Calculations on VPb<sub>2</sub>ScO<sub>6</sub> (P4/mmm) with PBEsol yield a unit cell volume (Z = 1) of 124.5 Å³.
Calculations on PbSnNSb (P3m1) with PBEsol yield a unit cell volume (Z = 1) of 96.90 Å³ and a volume per atom of 24.23 Å³.
With SCAN, we obtain for Zn<sub>4</sub>Pt<sub>2</sub>Ba (I4/mmm) a unit cell volume of 237.9 Å³, a number of formula units Z of 2 and a volume per atom of 16.99 Å³.
With r2SCAN, we obtain for AlZnAu (F-43m) a unit cell volume of 217.2 Å³, a number of atoms in the cell of 12 and a volume per atom of 18.10 Å³.